{"formula": "TiFeSr2O6", "sg": "P4/mmm, #123", "xc": "DFT-r2SCAN", "mean-field transition temperature TMF [K]": 843}